Computed values

| crystal | symmetry | case | method | γ_surf [J m-2] |
|---|---|---|---|---|
| copper zinc titanium nitride CuZnTi₄N₃ | P3m1, #156 | (011̄2)-oriented surface | r²SCAN | 1.7 |
| intermetallic Nb₂Mn₃Ni | P6₃/mmc, #194 | (101̄2)-oriented surface | r²SCAN | 2.4 |